Computed values

La5Zn2Te (I4/mcm, #140)
functional: r2SCAN
shortest La–Zn distance: 3.11 Å
shortest La–Te distance: 3.23 Å

Ca12Co7ScO24 (C2, #5)
functional: r2SCAN+U
shortest Co–O distance: 1.89 Å
shortest Sc–O distance: 2.10 Å
shortest Ca–O distance: 2.28 Å

Fe2NiB (I-4)
functional: r2SCAN
shortest Ni–B distance: 2.11 Å
shortest Fe–B distance: 2.15 Å

TiFePt2 (P4/mmm, #123)
functional: r2SCAN
shortest Fe–Pt distance: 2.72 Å
shortest Ti–Pt distance: 2.72 Å

CeMoF6 (P312, #149)
functional: r2SCAN+U
shortest Mo–F distance: 2.06 Å
shortest Ce–F distance: 2.32 Å

Ag2CuPSe4 (I-4, #82)
functional: r2SCAN
shortest P–Se distance: 2.25 Å
shortest Cu–Se distance: 2.39 Å
shortest Ag–Se distance: 2.63 Å

Co2Rh9Zn (P4/mmm, #123)
functional: r2SCAN
shortest Co–Rh distance: 2.61 Å
NN Rh–Rh separation: 2.64 Å
shortest Rh–Zn distance: 2.66 Å

ScFe4P2 (P42/mnm)
functional: r2SCAN
shortest Fe–P distance: 2.32 Å
shortest Sc–P distance: 2.76 Å

SrDy2S4 (Pnma, #62)
functional: r2SCAN
shortest Dy–S distance: 2.68 Å
shortest Sr–S distance: 3.09 Å

Tl4PbU3O12 (Im-3m, #229)
functional: r2SCAN
shortest U–O distance: 1.93 Å
shortest Pb–O distance: 2.46 Å
shortest Tl–O distance: 3.10 Å

C14H17N5 (P-1, #2)
functional: r2SCAN+rVV10
shortest H–N distance: 1.02 Å
shortest C–H distance: 1.08 Å
shortest C–N distance: 1.31 Å
NN C–C separation: 1.38 Å

RhIr2Sn4 (R-3m, #166)
functional: r2SCAN
shortest Ir–Sn distance: 2.63 Å
shortest Rh–Sn distance: 2.73 Å

GdZn3 (Cmcm, #63)
functional: r2SCAN
NN Zn–Zn separation: 2.50 Å
shortest Gd–Zn distance: 3.01 Å

fluorite calcium fluoride
functional: r2SCAN
shortest Ca–F distance: 2.36 Å

Tl4La3PuS8 (R-3m, #166)
functional: r2SCAN+rVV10
shortest Pu–S distance: 2.82 Å
shortest La–S distance: 2.88 Å
shortest Tl–S distance: 3.24 Å

Zr6FeZn2 (P-62m)
functional: r2SCAN
shortest Zr–Fe distance: 2.57 Å
shortest Zr–Zn distance: 2.93 Å

Li3Nd2PmSe6 (C2/m)
functional: r2SCAN
shortest Li–Se distance: 2.88 Å
shortest Pm–Se distance: 2.94 Å
shortest Nd–Se distance: 2.95 Å

KMoO2(AsO4) (Pnma, #62)
functional: r2SCAN
shortest As–O distance: 1.68 Å
shortest Mo–O distance: 1.70 Å
shortest K–O distance: 2.62 Å

La3Pt4Al7 (C2/m, #12)
functional: r2SCAN
shortest Pt–Al distance: 2.51 Å
shortest La–Pt distance: 2.98 Å
shortest La–Al distance: 3.15 Å

HgAl4O7 (C2/c)
functional: r2SCAN
shortest Al–O distance: 1.74 Å
shortest Hg–O distance: 2.32 Å

Ca2AlGeP (P2_1/m, #11)
functional: r2SCAN
shortest Al–P distance: 2.41 Å
shortest Al–Ge distance: 2.56 Å
shortest Ca–P distance: 2.86 Å

Sc4CCl6 (Pbam, #55)
functional: r2SCAN
shortest Sc–C distance: 2.26 Å
shortest Sc–Cl distance: 2.55 Å

Na2Pb2MgO6 (C2/m, #12)
functional: r2SCAN
shortest Mg–O distance: 2.07 Å
shortest Pb–O distance: 2.18 Å
shortest Na–O distance: 2.40 Å

Ba2AgWO6 (C2/m, #12)
functional: r2SCAN
shortest W–O distance: 1.91 Å
shortest Ag–O distance: 2.16 Å
shortest Ba–O distance: 2.69 Å